Computed values

tetragonal Al2SbTe (space group P4/mmm, no. 123), spin-orbit: if heavy | Ziman's formula (on r²SCAN's electron-phonon coupling, with PBEsol's spin-orbit correction) | phonon-limited TCR at room temperature (r2SCAN, including any SOC correction) 0.355 % per K
antiperovskite Ca3TlN, spin-orbit: if heavy | Ziman's formula (on r²SCAN's electron-phonon coupling, with PBEsol's spin-orbit correction) | phonon-limited TCR at room temperature (r2SCAN, including any SOC correction) 0.359 % per K
tetragonal TiPt8 (space group I4/mmm, no. 139) | Ziman's formula (on r²SCAN's electron-phonon coupling, with PBEsol's spin-orbit correction) | phonon-limited TCR at room temperature (r2SCAN, including any SOC correction) 0.351 % per K